Simulation summary

Ni4FeRu3 (R-3m) by RPBE => cell volume V (hexagonal axes) 300.3 Å³, number of atoms in the cell 24
Fe9Co3O16 (P-4m2) by PBE+U => unit cell volume 310.8 Å³, number of atoms in the cell 28
Bi6Te5Se (P3m1) by PBE+D3(BJ) => volume of the unit cell 394.3 Å³, number of formula units Z 1
Cs2ZnCl2F3 (Cmmm) by HSE03 => conventional cell volume 380.2 Å³, number of atoms in the cell 16
SrInSn4 (Immm) by PBEsol => unit-cell volume 338.8 Å³, number of formula units Z 2
TaPdGeSi (Pmn2_1) by HSE12 => cell volume V (8 atoms) 127.1 Å³
ZnCd3S2Se2 (R3m) by r2SCAN+rVV10 => cell volume (hexagonal axes) 486.2 Å³, number of atoms in the cell 24, volume per atom 20.26 Å³
cubic BaVO3 by r2SCAN+U => cell volume 61.10 Å³, number of atoms in the cell 5
LiCa3 (Pm-3m) by PBE => unit-cell volume 150.3 Å³, number of formula units Z 1
KTlPb2S3 (Cc) by r2SCAN+rVV10 => cell volume 833.6 Å³, number of atoms in the cell 28, volume per atom 29.77 Å³
RbTe (Pbam) by r2SCAN => unit cell volume 322.8 Å³, number of atoms in the cell 8
Ga3As2PO12 (C2) by PBEsol => cell volume V 487.6 Å³, number of formula units Z 2, volume per atom 13.54 Å³
Ba3La6Fe2Co (P-31m) by HSE06 => unit cell volume (12 atoms) 444.8 Å³
Rb2Sb2STe3 (P1) by PBEsol => volume of the conventional unit cell (8 atoms) 308.6 Å³, volume per atom 38.58 Å³
MgYAu2 (P4/mmm) by MS0 => unit cell volume 79.89 Å³, number of formula units Z 1
CaNbB4 (P6/mmm) by r2SCAN => unit cell volume (Z = 1) 62.69 Å³, volume per atom 10.45 Å³
PaCu2As2 (C2/m) by r2SCAN+rVV10 => unit-cell volume (Z = 2) 185.5 Å³
Zr2AuAg (Pmm2) by PET-OMat-S (machine-learned potential) => unit-cell volume (4 atoms) 79.33 Å³
HfAgGe2 (P4/nmm) by PBEsol => unit cell volume (Z = 2) 138.4 Å³
In2GaAlN4 (P3m1) by PET-OMat-S (machine-learned potential) => unit cell volume 108.6 Å³, number of formula units Z 1
RuPdAs (F-43m) by PET-MAD-S 1.6 (machine-learned potential) => unit-cell volume (12 atoms) 189.3 Å³, volume per atom 15.77 Å³
LuAlTa2O8 (P2) by r2SCAN => cell volume (12 atoms) 136.0 Å³
Tl2ClBr (P4/mmm) by LDA => unit-cell volume 126.5 Å³, number of atoms in the cell 4
Cs2CoO2 (I4/mmm) by PET-OMat-S (machine-learned potential) => cell volume (Z = 2) 278.7 Å³